Computed values

Crystal, Space group, Theory, Result
tetragonal Ba2 La1 Pt4 Sn3, No. 115, r²SCAN, interband part of Im ε(ω) at a photon energy of 0.5 eV 55; interband part of Im ε(ω) at a photon energy of 0.75 eV 35; interband part of Im ε(ω) at a photon energy of 1 eV 20; interband part of Im ε(ω) at a photon energy of 1.25 eV 20; interband part of Im ε(ω) at a photon energy of 1.5 eV 26; interband part of Im ε(ω) at a photon energy of 2 eV 10
monoclinic Ga2 In5 Y4, No. 10, r²SCAN, interband part of Im ε(ω) at a photon energy of 0.5 eV 65; interband part of Im ε(ω) at a photon energy of 0.75 eV 47; interband part of Im ε(ω) at a photon energy of 1 eV 30; interband part of Im ε(ω) at a photon energy of 1.25 eV 29; interband part of Im ε(ω) at a photon energy of 1.5 eV 23; interband part of Im ε(ω) at a photon energy of 2 eV 20
orthorhombic Cu6 Zn6 Zr1, No. 71, r²SCAN, interband part of Im ε(ω) at a photon energy of 0.5 eV 148; interband part of Im ε(ω) at a photon energy of 0.75 eV 99; interband part of Im ε(ω) at a photon energy of 1 eV 51; interband part of Im ε(ω) at a photon energy of 1.25 eV 33; interband part of Im ε(ω) at a photon energy of 1.5 eV 22; interband part of Im ε(ω) at a photon energy of 2 eV 15
orthorhombic Al5 Ta1 Ti6, No. 65, r²SCAN, interband part of Im ε(ω) at a photon energy of 0.5 eV 49; interband part of Im ε(ω) at a photon energy of 0.75 eV 42; interband part of Im ε(ω) at a photon energy of 1 eV 32; interband part of Im ε(ω) at a photon energy of 1.25 eV 34; interband part of Im ε(ω) at a photon energy of 1.5 eV 34; interband part of Im ε(ω) at a photon energy of 2 eV 28
tetragonal As2 Ca1 Cu4, No. 136, r²SCAN, interband part of Im ε(ω) at a photon energy of 3 eV 11; interband part of Im ε(ω) at a photon energy of 5 eV 7.1
hexagonal Co1 Ga2 Ta6, No. 189, r²SCAN, interband part of Im ε(ω) at a photon energy of 3 eV 18; interband part of Im ε(ω) at a photon energy of 5 eV 13
tetragonal As2 Au4 Sr1, No. 136, r²SCAN, interband part of Im ε(ω) at a photon energy of 3 eV 14; interband part of Im ε(ω) at a photon energy of 5 eV 6.1
tetragonal Fe8 Sn1, No. 139, r²SCAN, interband part of Im ε(ω) at a photon energy of 3 eV 14; interband part of Im ε(ω) at a photon energy of 5 eV 6.5
monoclinic Ag2 Ca2 Ga3, No. 12, r²SCAN, interband part of Im ε(ω) at a photon energy of 3 eV 7.7; interband part of Im ε(ω) at a photon energy of 5 eV 5.0
tetragonal Co1 Ni1 Pd2, No. 123, r²SCAN, interband part of Im ε(ω) at a photon energy of 3 eV 11; interband part of Im ε(ω) at a photon energy of 5 eV 4.7
CsHg3F9, P6/mmm, r²SCAN, interband part of Im ε(ω) at a photon energy of 3 eV 0.75; interband part of Im ε(ω) at a photon energy of 5 eV 1.6
hexagonal Ga6 La1 Mg2, No. 191, r²SCAN, interband part of Im ε(ω) at a photon energy of 0.5 eV 49; interband part of Im ε(ω) at a photon energy of 0.75 eV 28; interband part of Im ε(ω) at a photon energy of 1 eV 24; interband part of Im ε(ω) at a photon energy of 1.25 eV 30; interband part of Im ε(ω) at a photon energy of 1.5 eV 24; interband part of Im ε(ω) at a photon energy of 2 eV 28
orthorhombic Cu1 Pd8 Sb2, No. 71, r²SCAN, interband part of Im ε(ω) at a photon energy of 0.5 eV 58; interband part of Im ε(ω) at a photon energy of 0.75 eV 48; interband part of Im ε(ω) at a photon energy of 1 eV 51; interband part of Im ε(ω) at a photon energy of 1.25 eV 35; interband part of Im ε(ω) at a photon energy of 1.5 eV 25; interband part of Im ε(ω) at a photon energy of 2 eV 18
hexagonal Cu5 Zn1, No. 189, r²SCAN, interband part of Im ε(ω) at a photon energy of 0.5 eV 29; interband part of Im ε(ω) at a photon energy of 0.75 eV 8.7; interband part of Im ε(ω) at a photon energy of 1 eV 6.7; interband part of Im ε(ω) at a photon energy of 1.25 eV 10; interband part of Im ε(ω) at a photon energy of 1.5 eV 20; interband part of Im ε(ω) at a photon energy of 2 eV 9.4
Zr2AgC, R-3m, r²SCAN, interband part of Im ε(ω) at a photon energy of 3 eV 11; interband part of Im ε(ω) at a photon energy of 5 eV 8.6
orthorhombic Al1 Rh1 Yb1, No. 62, r²SCAN, interband part of Im ε(ω) at a photon energy of 0.5 eV 87; interband part of Im ε(ω) at a photon energy of 0.75 eV 68; interband part of Im ε(ω) at a photon energy of 1 eV 36; interband part of Im ε(ω) at a photon energy of 1.25 eV 34; interband part of Im ε(ω) at a photon energy of 1.5 eV 26; interband part of Im ε(ω) at a photon energy of 2 eV 17
rhombohedral Ag1 Cu1 Pt2, No. 166, r²SCAN, interband part of Im ε(ω) at a photon energy of 3 eV 10; interband part of Im ε(ω) at a photon energy of 5 eV 5.2
Sc4Au5In, P4/mmm, r²SCAN, interband part of Im ε(ω) at a photon energy of 3 eV 9.5; interband part of Im ε(ω) at a photon energy of 5 eV 8.6
monoclinic Ge1 Pt1 Si1, No. 14, r²SCAN, interband part of Im ε(ω) at a photon energy of 3 eV 16; interband part of Im ε(ω) at a photon energy of 5 eV 10
Mg2PdCuGa4, Amm2, r²SCAN, interband part of Im ε(ω) at a photon energy of 0.5 eV 96; interband part of Im ε(ω) at a photon energy of 0.75 eV 57; interband part of Im ε(ω) at a photon energy of 1 eV 41; interband part of Im ε(ω) at a photon energy of 1.25 eV 34; interband part of Im ε(ω) at a photon energy of 1.5 eV 29; interband part of Im ε(ω) at a photon energy of 2 eV 22
NbO, Pm-3m, r²SCAN, interband part of Im ε(ω) at a photon energy of 3 eV 11; interband part of Im ε(ω) at a photon energy of 5 eV 7.1
tetragonal As1 Ge1 La1 Ru2, No. 107, r²SCAN, interband part of Im ε(ω) at a photon energy of 0.5 eV 17; interband part of Im ε(ω) at a photon energy of 0.75 eV 23; interband part of Im ε(ω) at a photon energy of 1 eV 19; interband part of Im ε(ω) at a photon energy of 1.25 eV 13; interband part of Im ε(ω) at a photon energy of 1.5 eV 13; interband part of Im ε(ω) at a photon energy of 2 eV 16
orthorhombic Ge4 Ti1 Y1, No. 38, r²SCAN, interband part of Im ε(ω) at a photon energy of 0.5 eV 60; interband part of Im ε(ω) at a photon energy of 0.75 eV 46; interband part of Im ε(ω) at a photon energy of 1 eV 38; interband part of Im ε(ω) at a photon energy of 1.25 eV 29; interband part of Im ε(ω) at a photon energy of 1.5 eV 27; interband part of Im ε(ω) at a photon energy of 2 eV 21
hexagonal Ni2 Pt1 Zn3 Zr3, No. 189, r²SCAN, interband part of Im ε(ω) at a photon energy of 3 eV 15; interband part of Im ε(ω) at a photon energy of 5 eV 7.3